Computed values

YFeGe2 (P2_1/m)
functional: DFT-r2SCAN
volume of the conventional unit cell (Z = 2): 146.2 Å³
volume per atom: 18.27 Å³